Calculated properties

formula; symmetry; system; expt.; theory; remark; result
Rb8AuI4Cl3; R-3m; -; -; r2SCAN+rVV10; -; heat of formation -1.71 eV per atom
K3Nb2AsSe11; Cc; using the r2SCAN-rVV10 relaxed structure; -; r2SCAN0; -; calculated minimum vertical gap between the valence and conduction bands 2.82 eV
Ga7BN8; Cm; -; -; r²SCAN; -; "NLO coefficient d_powder 1.62 pm/V; largest nonlinear optical coefficient d with fundamental and second harmonic polarised in the same direction 2.53 pm/V; Miller δ 0.019 pm/V"
Be contact to 4H-SiC(000-1); -; -; -; r²SCAN; -; interface energy per unit area 2.05 J/m^2
PdTe3; R-3m; -; -; r²SCAN; -; magnetic moment per atom 0.00 μ_B/atom
N in place of Si at the interface of C49-TiSi2(021) on Si(110); -; 1.19×10¹⁴ per cm²; -; r²SCAN; "another sort of site lies lower; a lone dopant may differ; an idealized interface; this method failed its lab check"; change in electron barrier height upon doping -0.15 eV
Zr5In3S; P6_3/mcm; -; -; r²SCAN; -; "reflectance at 450 nm 46 %; reflectance at 550 nm 48 %; reflectance at 633 nm 51 %; reflectance at 650 nm 52 %"
Fr9SbAs2; Immm; -; -; HSE; -; "mass density 6.334 g cm⁻³; ⟨dNN⟩ 3.924 angstrom; a 6.518 angstrom; lattice constant b 9.353 angstrom; cell length c 19.60 angstrom; mean distance between the arsenic site and the 14 closest atoms 4.274 angstrom"
Ga5Al2P3Sb4; R3m; -; -; MACE-MPA-0 (machine-learned potential); -; "elastic constant C44 26.40 GPa; Hill-averaged Poisson ratio 0.290; calculated Vickers hardness (empirical relation) 4.355 GPa; isotropic aggregate VP 4.640 km s⁻¹; transverse acoustic velocity vT in polycrystalline form 2.521 km s⁻¹; elastic Debye temperature θD 283.8 K"
Mo2C; P-31m; -; Mo2C (hexagonal, L'3 type, P63/mmc): band gap 0 eV (a metal, no gap); HSE; -; calculated E_gap 0.00 eV
AgTaTe2; P6_3mc; -; -; r2SCAN+rVV10; -; bulk elastic modulus 76 GPa
Sc4Pt2Ga; R-3m; -; -; r²SCAN; -; "lightness (L*) 72; CIE a* 4; CIELAB b* 8; C* value in CIELAB color space 9"